DFT results

We ran DFT (LDA) on BaSr2In3Sn3H3 [R3, #146] and found that its unit cell volume (hexagonal axes) is 843.6 Å³, its number of formula units Z is 3 and its volume per atom is 23.43 Å³.

We ran optB88-vdW on SnPb3Te4 (tin lead telluride) [Pm-3m, #221] and found that its unit-cell volume (8 atoms) is 287.1 Å³.

When B2 TaRu [Pm-3m, #221] is calculated with PET-OMat-S (machine-learned potential), the unit cell volume is 31.89 Å³ and the number of atoms in the cell is 2.

We ran r²SCAN+rVV10 on TiTaTe4 [P2/m] and found that its unit cell volume is 164.5 Å³ and its number of formula units Z is 1.

We ran DFT-HSE06 on Ir8Li3MgGe4 (iridium lithium magnesium germanide) [I4/mmm, #139] and found that its conventional cell volume is 421.5 Å³, its number of atoms in the cell is 32 and its volume per atom is 13.17 Å³.

When ordered SnSe0.75S0.25 [Pm-3m, #221] is calculated with DFT-PBE, the cell volume is 216.5 Å³ and the number of atoms in the cell is 8.

We ran DFT-r2SCAN on Hg4Ir4O13 (mercury iridium oxide) [F-43m, #216] and found that its conventional cell volume (84 atoms) is 1052 Å³ and its volume per atom is 12.52 Å³.

When Sn3CSi20 [P3m1] is calculated with GFN1-xTB (tight binding), the unit cell volume is 518.2 Å³ and the number of atoms in the cell is 24.